Task: estimate the DFT (r2SCAN) result for HfTiPt6 in P63/mmc.
Answer: cell volume 249.1 Å³, number of formula units Z 2 and volume per atom 15.57 Å³